DFT results

Formula	Space group	Functional	Result
orthorhombic Ni1 Pt5 Sc6	No. 65	DFT-r2SCAN	interband ε2 at 0.5 eV 28; interband ε2 at 0.75 eV 10; interband ε2 at 1 eV 13; interband ε2 at 1.25 eV 8.1; interband ε2 at 1.5 eV 6.5; interband ε2 at 2 eV 7.2
tetragonal Pd15 Pt1 Sn4	No. 123	DFT-r2SCAN	interband ε2 at 0.5 eV 101; interband ε2 at 0.75 eV 64; interband ε2 at 1 eV 59; interband ε2 at 1.25 eV 49; interband ε2 at 1.5 eV 35; interband ε2 at 2 eV 27
tetragonal Al5 La2 Zn3	No. 115	DFT-r2SCAN	interband ε2 at 0.5 eV 77; interband ε2 at 0.75 eV 66; interband ε2 at 1 eV 48; interband ε2 at 1.25 eV 39; interband ε2 at 1.5 eV 39; interband ε2 at 2 eV 27
tetragonal Sb1 Se1 Sn2	No. 99	r2SCAN+rVV10	interband ε2 at 3 eV 14; interband ε2 at 5 eV 4.9
tetragonal Au1 Bi1 Ca2	No. 123	r2SCAN+rVV10	interband ε2 at 3 eV 5.8; interband ε2 at 5 eV 6.4
monoclinic Ga1 Pt2 Sr2	No. 15	DFT-r2SCAN	interband ε2 at 0.5 eV 53; interband ε2 at 0.75 eV 40; interband ε2 at 1 eV 30; interband ε2 at 1.25 eV 32; interband ε2 at 1.5 eV 23; interband ε2 at 2 eV 14
tetragonal Cr1 Mo5 W4	No. 123	DFT-r2SCAN	interband ε2 at 3 eV 23; interband ε2 at 5 eV 22
Np2Sb	P63/mmc	DFT-r2SCAN	interband ε2 at 0.5 eV 53; interband ε2 at 0.75 eV 53; interband ε2 at 1 eV 41; interband ε2 at 1.25 eV 30; interband ε2 at 1.5 eV 25; interband ε2 at 2 eV 25
tetragonal Mg6 Pt1 Rh2	No. 136	DFT-r2SCAN	interband ε2 at 3 eV 11; interband ε2 at 5 eV 4.4
tetragonal Ge3 Pd4 Pt1 Sr2	No. 115	DFT-r2SCAN	interband ε2 at 0.5 eV 70; interband ε2 at 0.75 eV 40; interband ε2 at 1 eV 26; interband ε2 at 1.25 eV 19; interband ε2 at 1.5 eV 16; interband ε2 at 2 eV 13
Fe2TiSn	P4/mmm	DFT-r2SCAN	interband ε2 at 0.5 eV 54; interband ε2 at 0.75 eV 44; interband ε2 at 1 eV 31; interband ε2 at 1.25 eV 26; interband ε2 at 1.5 eV 25; interband ε2 at 2 eV 18
orthorhombic Ga2 Rh1	No. 63	DFT-r2SCAN	interband ε2 at 3 eV 17; interband ε2 at 5 eV 10
cubic Ni1 Ru1 Sc1 Sn1	No. 216	DFT-r2SCAN	interband ε2 at 0.5 eV 33; interband ε2 at 0.75 eV 30; interband ε2 at 1 eV 18; interband ε2 at 1.25 eV 19; interband ε2 at 1.5 eV 19; interband ε2 at 2 eV 18
tetragonal Ta1 V5 W4	No. 123	DFT-r2SCAN	interband ε2 at 3 eV 20; interband ε2 at 5 eV 24
SmRh3	P63/mmc	DFT-r2SCAN	interband ε2 at 3 eV 17; interband ε2 at 5 eV 7.7
orthorhombic Ba1 Bi3 Zn1	No. 31	r2SCAN+rVV10	interband ε2 at 0.5 eV 55; interband ε2 at 0.75 eV 47; interband ε2 at 1 eV 38; interband ε2 at 1.25 eV 28; interband ε2 at 1.5 eV 26; interband ε2 at 2 eV 17
monoclinic In1 Sn1 Ti4	No. 12	DFT-r2SCAN	interband ε2 at 0.5 eV 31; interband ε2 at 0.75 eV 28; interband ε2 at 1 eV 30; interband ε2 at 1.25 eV 30; interband ε2 at 1.5 eV 25; interband ε2 at 2 eV 22
ZnInAl	Pm	DFT-r2SCAN	interband ε2 at 0.5 eV 99; interband ε2 at 0.75 eV 83; interband ε2 at 1 eV 74; interband ε2 at 1.25 eV 58; interband ε2 at 1.5 eV 42; interband ε2 at 2 eV 35
monoclinic Cu2 Ga4 Pd3	No. 12	DFT-r2SCAN	interband ε2 at 3 eV 11; interband ε2 at 5 eV 7.6
cubic Ag1 O1 Zr3	No. 221	DFT-r2SCAN	interband ε2 at 0.5 eV 62; interband ε2 at 0.75 eV 42; interband ε2 at 1 eV 29; interband ε2 at 1.25 eV 25; interband ε2 at 1.5 eV 22; interband ε2 at 2 eV 20
tetragonal As2 La2 O2 Pd1 Rh1	No. 115	DFT-r2SCAN	interband ε2 at 3 eV 8.6; interband ε2 at 5 eV 5.7
tetragonal Ge2 Sc2 Zn1	No. 127	DFT-r2SCAN	interband ε2 at 0.5 eV 35; interband ε2 at 0.75 eV 29; interband ε2 at 1 eV 27; interband ε2 at 1.25 eV 21; interband ε2 at 1.5 eV 18; interband ε2 at 2 eV 18
Nd3Ni2Sn7	Cmmm	DFT-r2SCAN	interband ε2 at 3 eV 15; interband ε2 at 5 eV 8.3
monoclinic Hf4 P1 Te5	No. 12	r2SCAN+rVV10	interband ε2 at 3 eV 8.6; interband ε2 at 5 eV 9.8
monoclinic Ge3 Ir2 Mg2	No. 12	DFT-r2SCAN	interband ε2 at 0.5 eV 34; interband ε2 at 0.75 eV 28; interband ε2 at 1 eV 21; interband ε2 at 1.25 eV 20; interband ε2 at 1.5 eV 17; interband ε2 at 2 eV 14
tetragonal Ca2 N1 Sr1 Zn1	No. 123	r2SCAN+rVV10	interband ε2 at 3 eV 9.0; interband ε2 at 5 eV 3.2
Ca2Cu2As3	Cmcm	DFT-r2SCAN	interband ε2 at 0.5 eV 36; interband ε2 at 0.75 eV 17; interband ε2 at 1 eV 11; interband ε2 at 1.25 eV 7.5; interband ε2 at 1.5 eV 6.5; interband ε2 at 2 eV 3.7
orthorhombic platinum digermanide (PtGe₂)	No. 58	DFT-r2SCAN	interband ε2 at 0.5 eV 32; interband ε2 at 0.75 eV 27; interband ε2 at 1 eV 28; interband ε2 at 1.25 eV 15; interband ε2 at 1.5 eV 11; interband ε2 at 2 eV 12
orthorhombic Cu2 Ga3 Mg1	No. 71	DFT-r2SCAN	interband ε2 at 3 eV 13; interband ε2 at 5 eV 5.0
rhombohedral Ba1 Cu1 Ir2	No. 160	DFT-r2SCAN	interband ε2 at 0.5 eV 25; interband ε2 at 0.75 eV 13; interband ε2 at 1 eV 9.6; interband ε2 at 1.25 eV 12; interband ε2 at 1.5 eV 12; interband ε2 at 2 eV 13
orthorhombic Ca1 Ga4 La1 Ni2	No. 38	DFT-r2SCAN	interband ε2 at 3 eV 13; interband ε2 at 5 eV 8.1
Ca2AgZn2	C2/c	DFT-r2SCAN	interband ε2 at 0.5 eV 102; interband ε2 at 0.75 eV 50; interband ε2 at 1 eV 34; interband ε2 at 1.25 eV 27; interband ε2 at 1.5 eV 17; interband ε2 at 2 eV 8.9